Laboratory data

Experiments find that Mg2TiO4 (spinel, Fd-3m, Z = 8, polycrystal, quenched from 900 C) has a unit cell volume of 601.4 Å³.